DFT results

Calculations on Pb2GeO6 (P42/mnm, no. 136) with DFT (r2SCAN) yield a net moment of 0.00 μB/formula unit.
With DFT (r2SCAN), we obtain for NaPdGe (I-42m) a magnetic moment of 0.00 μB per formula unit.
Calculations on ThRhSn (Pnma, no. 62) with DFT (r2SCAN) yield a total spin moment per formula unit of 0.00 μB.
Calculations on LiCaFe2F7 (Imma, no. 74) with DFT (r2SCAN) yield a magnetic moment per formula unit of 0.00 μB.
With DFT (r2SCAN), we obtain for V2Ni8Ir (C2/m, no. 12) a magnetic moment of 0.00 μB/formula unit.
With DFT (r2SCAN), we obtain for Cu3Zn (P-6m2, no. 187) a net magnetic moment of 0.00 μB/formula unit.
Calculations on Zr4Al5C7 (P63/mmc, no. 194) with r2SCAN+rVV10 yield a net magnetic moment per f.u. of 0.00 μB.
With BLYP, we obtain for rock-salt UO a total magnetic moment of 2.1 μB per formula unit.